First-principles data

compound & space group & functional & total spin moment [μB per formula unit] \\
\hline
zinc diphosphide & Pna2$_1$ & HSEsol & 0.00 \\